Calculated properties

When Ga₇Zn (Fm3̄m, cubic) is calculated with PBEsol, the formation energy per atom is 0.03 eV per atom.
When AcCoO₆Se (P312, trigonal) is calculated with r2SCAN+U, the calculated minimum direct band gap is 2.94 eV, the calculated E_gap with SO coupling is 2.90 eV and the calculated minimum direct band gap with spin-orbit coupling is 2.90 eV.
We ran r²SCAN on Cs3Ga2F9 (P63/mmc) and found that its vibrational free energy at 50 K is 42 meV atom⁻¹, its vibrational free energy at 100 K is 37 meV atom⁻¹, its vibrational free energy at 200 K is 18 meV atom⁻¹, its vibrational free energy at 298 K is -10 meV atom⁻¹, its vibrational free energy at 600 K is -137 meV atom⁻¹ and its vibrational free energy at 1000 K is -364 meV atom⁻¹.
When HgN₃ (P2₁/c, monoclinic) is calculated with r2SCAN+rVV10, the energy separation ΔE to the next valence band is 0.14 eV.
When the H₈KN₃(010) surface (C222₁, orthorhombic) (terminated by 2 H over 2 N) is calculated with r2SCAN+rVV10, the Δz of surface H (positive away from the slab center) is 0.01 Å.
When AlGe₃Ni₂ (C222₁, orthorhombic) is calculated with r²SCAN, the second-order elastic constant C44 is 78.3 GPa, the second-order elastic constant C55 is 90.6 GPa and the second-order elastic constant C66 is 76.8 GPa.
We ran r2SCAN+rVV10 on AuCl₅Fr₂ (I4mm, tetragonal) and found that its main component V_zz of the EFG tensor at Fr is 23.2 ×10²¹ V/m² and its asymmetry parameter η of the Fr EFG tensor is 0.43.
When KNaWO2F4 (P4/nmm) is calculated with r²SCAN, the average QTAIM atomic volume of K is 18.5 Å^3, the average QTAIM atomic volume of Na is 8.3 Å^3, the average QTAIM atomic volume of W is 8.7 Å^3, the average QTAIM atomic volume of O is 18.3 Å^3 and the average QTAIM atomic volume of F is 15.5 Å^3.
We ran r2SCAN+SOC on HfNb3Mo2N6 (P3m1) and found that its DOS within ~0.4 eV of E_F is 0.405 states/eV per atom.
When ClLaNb₂O₆ (Pnma, orthorhombic) is calculated with r²SCAN, the average QTAIM charge of La is 2.25 e, the average QTAIM charge of Nb is 2.88 e, the average QTAIM charge of O is -1.21 e and the average QTAIM charge of Cl is -0.73 e.
We ran r²SCAN on Fe₁₁MoY (Imm2, orthorhombic) and found that its average QTAIM charge of Y is 1.67 e, its average QTAIM charge of Mo is 0.26 e and its average QTAIM charge of Fe is -0.18 e.
We ran r2SCAN+SOC on positive charge carriers (holes) in tetragonal zircon BiO₄V and found that its thermopower S with 1e+18 carriers/cm³ at 600 K is 664 μV K⁻¹, its thermopower S with 1e+19 carriers/cm³ at 600 K is 467 μV K⁻¹, its thermopower S with 1e+20 carriers/cm³ at 600 K is 274 μV K⁻¹ and its thermopower S with 1e+21 carriers/cm³ at 600 K is 115 μV K⁻¹.
We ran r2SCAN+SOC on Sb8Te9 (R-3m) (remark: The undoped crystal's own electrons and holes change the coefficient by 10 μV/K or more up to 10¹⁹ per cm³ at 300 K, up to 10²⁰ at 600 K and up to 10²⁰ at 900 K, and the second set's often at heavier doping and lower temperature too. Those values, of which some even have their sign reversed, hang on the overlap, and on giving electrons and holes the same relaxation time. r2SCAN can close a real gap. HSE06 gives these bands no gap) and found that its thermopower S (undoped, T = 300 K) is 63 μV K⁻¹ and its thermopower S (undoped, T = 600 K) is 23 μV K⁻¹.
We ran HSE06 on PdNbI6 (C2/m) and found that its magnitude of the largest Nb magnetic moment within atomic spheres is 0.79 μ_B.
We ran HSE06 on the (110) surface of CdZnSe2 (I-42d) (ending in Se over CdZn, from the bulk band edges) and found that its conduction band minimum below the vacuum level is 4.37 eV.
When AsCaP₂ (P1̄, triclinic) is calculated with r²SCAN, the As 4s PDOS per atom integrated over occupied states is 1.7, the mean energy of the filled arsenic 4s states measured from the Fermi level is -11.05 eV, the As 4p PDOS per atom integrated over occupied states is 3.8, the mean energy of the filled arsenic 4p states measured from the Fermi level is -3.35 eV, the P 3p PDOS per atom integrated over occupied states is 3.7 and the mean energy of the filled phosphorus 3p states measured from the Fermi level is -4.24 eV.